Calculated properties

According to r2SCAN, trigonal RbCrTeO6 (P312, No. 149) has an energy separation to the next valence band of the same spin of 0.83 eV.
At the r2SCAN+U level, monoclinic VSb2F8 (C2/c, No. 15) shows an energy separation to the next valence band of the same spin of 0.00 eV.
At the r2SCAN+U level, triclinic In2CrF6 (P-1, No. 2) shows an energy separation to the next valence band of the same spin of 0.96 eV.
According to r2SCAN+U, MnAl2O4 spinel (Fd-3m) has an energy separation to the next valence band of the same spin of 0.00 eV.
According to r2SCAN, triclinic Ag2PdGaF6 (P-1, No. 2) has an energy separation to the next valence band of the same spin of 0.12 eV.
At the r2SCAN level, Sr4RuNbO8 (Cmmm) shows an energy separation to the next valence band of the same spin of 0.24 eV.
At the r2SCAN level, monoclinic Cu2Mg3(PO4)3 (C2/c, No. 15) shows an energy separation to the next valence band of the same spin of 0.47 eV.
At the r2SCAN level, monoclinic Eu3V2O8 (C2, No. 5) shows an energy separation to the next valence band of the same spin of 0.00 eV.
According to r2SCAN+U+rVV10, monoclinic Co2PuBr8 (C2/m, No. 12) has an energy separation to the next valence band of the same spin of 0.00 eV.
At the r2SCAN level, BaAg2CrS4 (I-42m) shows an energy separation to the next valence band of the same spin of 0.83 eV.
According to r2SCAN, gadolinium aluminum garnet (Gd3Al5O12) has an energy separation to the next valence band of the same spin of 0.00 eV.
According to r2SCAN+U, monoclinic MnSc3O7 (P21, No. 4) has an energy separation to the next valence band of the same spin of 0.00 eV.